DFT results

Ca6ZnGa (I4/mmm) was studied in MACE-MPA-0 (machine-learned potential), where its volume of the conventional unit cell equals 532.4 Å³ and its number of formula units Z equals 2. Within GFN1-xTB (tight binding), BP (P6_3/mmc) is found to have a unit-cell volume of 67.93 Å³, a number of atoms in the cell of 4 and a volume per atom of 16.98 Å³.